Simulation summary

ZrTi3Se8 (R-3m), sheet, 2 layers by r²SCAN+D3(BJ) -> cleaving energy 0.4 J/m^2